DFT results

- Cu2Si (copper silicide) (I41/amd): r2SCAN states at the Fermi level 0.25 per eV per atom
- Sc-Mg-Co compound Sc5MgCo4 (P4/mmm): r2SCAN states at the Fermi level 0.37 per eV per atom
- Sc-Ru-In-Ga compound Sc4RuInGa2 (R-3m): r2SCAN states at the Fermi level 0.40 per eV per atom
- Hf3S (hafnium sulfide) (Cmcm): r2SCAN states at the Fermi level 0.60 per eV per atom
- Sc-Zr-Ga compound ScZr2Ga2 (P4/mbm): r2SCAN states at the Fermi level 0.80 per eV per atom
- TaNiGe (tantalum nickel germanide) (P4/nmm): r2SCAN states at the Fermi level 0.46 per eV per atom
- Y-Au-Zn-Al compound YAuZn2Al (Imm2): r2SCAN states at the Fermi level 0.44 per eV per atom
- Ti-Ta-Ni-Al compound Ti2TaNi2Al5 (P4/mbm): r2SCAN states at the Fermi level 0.65 per eV per atom
- Ba-In-Bi compound Ba4In5Bi6 (Cmc21): r²SCAN+rVV10 states at the Fermi level 0.33 per eV per atom
- Fe5C2 (iron carbide) (C2/c): r2SCAN states at the Fermi level 0.46 per eV per atom
- Mg-Ni-Ag compound Mg6NiAg2 (P-62m): r2SCAN states at the Fermi level 0.39 per eV per atom
- In-Sn-Bi compound In2SnBi3 (P21/m): r²SCAN+rVV10 states at the Fermi level 0.48 per eV per atom
- Zr-Rh-Pd compound Zr2RhPd (Amm2): r2SCAN states at the Fermi level 0.77 per eV per atom
- Y-Pt compound Y3Pt2 (P-3m1): r2SCAN states at the Fermi level 0.46 per eV per atom
- PuZrAs2 (plutonium zirconium arsenide) (R-3m): r2SCAN states at the Fermi level 0.18 per eV per atom
- WCo5 (P-62m): r2SCAN states at the Fermi level 0.97 per eV per atom